| Formula | Method | ΔEf [eV/atom] |
|---|---|---|
| β-Cu2BaS2 | r²SCAN | -1.11 |